Computed values

According to PBEsol, rhombohedral Al5As2P3 (R3m) ((0001)-plane biaxial strain: +2.4%) has a lowest optical phonon frequency at Γ (imaginary shown as negative) of 55.92 1/cm, a directionally averaged lattice thermal conductivity κL at 300 K of 39.43 W m⁻¹ K⁻¹, a lattice thermal conductivity perpendicular to the c axis at 300 K of 46.89 W m⁻¹ K⁻¹ and a mean κ_lat of the monoisotopic crystal at T = 300 K of 39.43 W m⁻¹ K⁻¹.
At the r2SCAN level, orthorhombic Ni2SrZn2 (Fddd) shows a ΔEf of -0.14 eV atom⁻¹.
At the r2SCAN level, rhombohedral PbSSeSn (R3m) (under uniaxial strain of +1.6% in the [1-100] direction) shows a lowest optical phonon frequency at Γ (imaginary shown as negative) of 28.96 1/cm.
According to r2SCAN+rVV10, rhombohedral Bi(0001) on top of tetragonal AgAlS2(110) (remark: this method failed a lab check: work of separation) has a work of separation (WoS) of 0.38 J m⁻².
According to r2SCAN+rVV10, rhombohedral Bi2SrTe4 (R-3m) (temperature: 300 K) has a phonon frequency at which cumulative κ_lat reaches 50% of the total of 30 1/cm and a phonon frequency at which cumulative κ_lat reaches 90% of the total of 71 1/cm.
At the r2SCAN level, hexagonal CaMgSn (P-62m) shows a mean onsite force constant of the calcium atoms of 59 N/m, a mean onsite force constant of the magnesium atoms of 58 N/m and a mean onsite force constant of the tin atoms of 84 N/m.
At the r2SCAN+rVV10 level, amorphous Ge–Si–Te–Se (28 at.% Ge, 40 at.% Si, 13 at.% Te and 19 at.% Se) (remark: a learned potential made the glass) shows a density ρ of 4.087 g/cm^3, an elastic modulus (E) of 52.745 GPa, an average coordination number Z of 3.370, a bond length (mean) of 2.433 Å and a formation energy of 0.024 eV atom⁻¹.
At the HSE06 level, Y5O4(TeO3)2Cl3 (C2/m) shows a computed band-gap energy of 4.94 eV.
According to PBEsol, tetragonal OSc2Y2 (P4/mmm) has a ρ0λ within the basal plane of 13.27 10⁻¹⁶ Ω m², a ρλ figure of merit for c-axis transport of 11.19 10⁻¹⁶ Ω m², a Hill-averaged Poisson ratio of 0.240, a longitudinal acoustic velocity (polycrystalline average) of 5.491 km s⁻¹, a polycrystalline shear wave velocity of 3.211 km s⁻¹ and a θD from the mean sound velocity of 385.2 K.
At the r2SCAN+rVV10 level, monoclinic AsS2 (P2_1) shows an rms vibrational amplitude of arsenic along a single axis at T = 298 K of 0.128 Å and an rms vibrational amplitude of sulfur along a single axis at T = 298 K of 0.131 Å.
At the DD-RSH-CAM level, Mg2La3LuO8 (Amm2) shows a computed band-gap energy of 5.14 eV.
At the r2SCAN level, orthorhombic MnNiS4V (Imma) shows an elastic constant C11 of 148 GPa, an elastic constant C12 of 39.3 GPa, an elastic constant C13 of 45.7 GPa, an elastic constant C22 of 144 GPa, an elastic constant C23 of 65.2 GPa and an elastic constant C33 of 137 GPa.
According to r2SCAN, cubic GaRu2Tc (Fm-3m) has a ΔEf of -0.10 eV atom⁻¹.
At the r2SCAN level, rhombohedral In3S6Sc (R3) shows an elastic constant C15 of -3.7 GPa.
According to r2SCAN+rVV10 with HSE06 band edges, interstitial tellurium (Te_i) in rhombohedral Sb2Se2Te (R3m) (defect formation energy minimized over growth conditions) (remark: further charges may be stable) has a defect formation energy at the valence band maximum (q = -2) of 3.31 eV.
At the r2SCAN+rVV10 shifted to the HSE06 gap level, orthorhombic AgKPuSe3 (Cmcm) shows a refractive index in the long-wavelength limit of 2.88, an optical dielectric constant of 8.31, an index of refraction n for 589 nm light of 2.37, a Δn(λ → ∞) of 0.685, a birefringence Δn at 589 nm of 0.296 and an energy at which direct absorption first reaches 1 per micrometre of 1.26 eV.
According to r2SCAN+rVV10, monoclinic MnTe6Ti2 (C2/m) has a plasma frequency of 2.56 eV, an rms band velocity at the Fermi level of 4.57 ×10⁵ m/s, a ρ0 × λ of 38.0 ×10⁻¹⁶ Ω m², a min. plasma freq. of 2.21 eV, a maximum plasma frequency of 2.78 eV and an electrical resistivity times electron mean free path (ρ·λ) for transport along the best axis of 32.8 ×10⁻¹⁶ Ω m².
According to DD-RSH-CAM, Br on Se's site in RbAgSe4 (P212121) (site 4a at 0.19 0.86 0.1) has a trap level Et − Ev (1+/0) of 0.75 eV, a trap depth Ec − Et (1+/0) of 1.55 eV, a trap level Et − Ev (0/1−) of 1.17 eV and a trap depth Ec − Et (0/1−) of 1.13 eV.
According to r2SCAN+U+rVV10, tetragonal dicesium chromium tetrachloride (I4/mmm) has a magnetic moment of 0.57 μB/atom.
According to r2SCAN, ScNi4As2 (P42/mnm) has a number of 3d electrons per scandium atom in filled states of 2.0, a Sc 3d-band center vs. EF (occupied states) of -2.63 eV, a number of 3d electrons per nickel atom in filled states of 8.9, a Ni 3d-band center vs. EF (occupied states) of -2.08 eV, a number of 4s electrons per arsenic atom in filled states of 1.6 and an As 4s-band center vs. EF (occupied states) of -12.70 eV.
According to r2SCAN, monoclinic Al4FeY (P2_1/m) has a site magnetic moment (max.) of 1.86 μB, a magnetization of 0.00 T, a magnitude of the spin polarisation of the Fermi-level density of states of 0.00 % and a magnetic energy difference ΔE = E_other − EFM (lowest-energy other order) of -104 meV per magnetic atom.
According to r2SCAN+U, tetragonal F8Fe2Mn (I-42m) has an energy above hull (E_hull) of 31 meV/atom and a density ρ of 4.23 g/cm^3.
According to PET-MAD-S 1.6 (machine-learned potential), tetragonal CaCl4CsRb (I4mm) (remark: without LO-TO splitting) has a highest phonon wavenumber at q = 0 (without LO–TO splitting) of 297 1/cm.
According to PET-MAD-S 1.6 (machine-learned potential), the (110) tetragonal Ag2Mg3Rh surface (P4/mmm) (thickness t = 11.2 Å) has an E_surf of 1.23 J m⁻².
According to r2SCAN with HSE06 band edges, a germanium antisite on the copper site (Ge_Cu) in stannite copper cadmium germanium selenide (I-42m) (remark: further charges may be stable) has an unpaired electron number in the q = +3 state of 0.00, an unpaired electron number in the q = +2 state of 1 and an unpaired electron number in the q = +1 state of 0.00.
According to r2SCAN, TlPbF3 (R3c) has an electron mass m* in the basal (ab) plane of 1.1 m_e and a c-axis electron effective mass of 0.92 m_e.
At the r2SCAN+SOC level, the (001) orthorhombic B3Nb2 surface (Cmcm) (thickness t = 4.7 Å) (remark: doubtful) shows a D(E) averaged from about 0.2 eV below to about 0.2 eV above EF of 0.405 states/eV per atom.
According to r2SCAN, MgPt2Au (P4/mmm) has an unscreened free-electron (Drude) plasma energy of 5.73 eV, a minimum unscreened plasma energy over polarizations of 5.51 eV, a plasmonic figure of merit −ε′/ε″ at 633 nm of 0.30, a total solar absorptance of an opaque surface of 35 %, a visible light transmittance of a 10 nm film of 23 % and a spectral width of the hyperbolic regime of 0.00 eV.
At the HSE06 level, KFe(CO3)(PO4) (P21) shows a computed band-gap energy of 1.33 eV.
According to r2SCAN, V5Mo4 (I4/mmm) (remark: metallic, and in good metals electrons carry most of the heat) has a bulk/shear modulus ratio of 4.20, a longitudinal acoustic velocity of 6.02 km s⁻¹, a shear wave velocity of 2.56 km s⁻¹, an average sound velocity of 2.89 km s⁻¹, a θ_Debye of 356 K and a κ_min of 1.1 W m⁻¹ K⁻¹.
At the r2SCAN+rVV10 level, hexagonal Mn5Ge3(10-10) on top of monoclinic La2SiO5(10-1) shows a minimum distance across the interface d_min of 2.01 Å and an interface dipole potential step ΔV of 1.66 eV.
At the r2SCAN level, trigonal Ag6O6Sb (P-31c) shows a dNN(Sb–O) of 2.01 Å and a dNN(Ag–O) of 2.10 Å.